[r2SCAN meta-GGA] Zr₅Si₃N(112̄2) in P6₃/mcm, top layer Si, then 2 Zr: tensile surface stress averaged over directions = 1.7 N/m